First-principles data

Task: estimate the HSE06 result for AgCu₂Sn₅ (#8).
Answer: unit cell volume 353.1 Å³ and number of formula units Z 2

Q: What does r²SCAN give for Ba₂IrAuGe (#129)?
A: The cell volume V is 311.1 Å³ and the number of formula units Z is 2.

Task: estimate the HSE03 result for wurtzite HgS.
Answer: cell volume 104.7 Å³ and number of formula units Z 2

Q: What does PET-OMat-S (machine-learned potential) give for MnZnF₂Cl₂ (#65)?
A: The cell volume is 203.2 Å³ and the number of formula units Z is 2.